First-principles data

KTaO3/LaAl0.75Lu0.25O3 on SrTiO3(001) | a dielectric-dependent hybrid + SOC (remark: this method failed a lab check: barrier for electrons) | barrier height for electrons going from KTaO₃ to LaAl₀.₇₅Lu₀.₂₅O₃ 2.632 eV
junction between β-AlGa₀.₇₅In₀.₂₅O₃ and β-Ga₁.₂₅Al₀.₇₅O₃ on β-Al₁.₂₅Ga₀.₇₅O₃(001) | a dielectric-dependent hybrid + SOC | barrier height for electrons going from β-AlGa0.75In0.25O3 to β-Ga1.25Al0.75O3 0.230 eV | calculated band gap Eg of β-AlGa0.75In0.25O3 5.860 eV | calculated band gap Eg of β-Ga1.25Al0.75O3 6.058 eV
junction between Sn₀.₁₂₅Si₀.₈₇₅ and Ge on Si₀.₂₅Ge₀.₇₅(001) | HSE06 + SOC | barrier height for electrons going from Sn0.125Si0.875 to Ge 0.443 eV | barrier height for holes going from Sn0.125Si0.875 to Ge -0.508 eV | calculated band gap Eg of Sn0.125Si0.875 0.768 eV | calculated band gap Eg of Ge 0.704 eV
junction between In₀.₇₅Al₀.₁₂₅Ga₀.₁₂₅As and In₀.₇₅Al₀.₂₅As₀.₁₂₅P₀.₈₇₅ on In₀.₆₂₅Al₀.₃₇₅As(001) | HSE06 + SOC | barrier height for electrons going from In₀.₇₅Al₀.₁₂₅Ga₀.₁₂₅As to In₀.₇₅Al₀.₂₅As₀.₁₂₅P₀.₈₇₅ 0.554 eV | barrier height for holes going from In₀.₇₅Al₀.₁₂₅Ga₀.₁₂₅As to In₀.₇₅Al₀.₂₅As₀.₁₂₅P₀.₈₇₅ 0.377 eV | calculated band gap Eg of In₀.₇₅Al₀.₁₂₅Ga₀.₁₂₅As 0.637 eV | calculated band gap Eg of In₀.₇₅Al₀.₂₅As₀.₁₂₅P₀.₈₇₅ 1.57 eV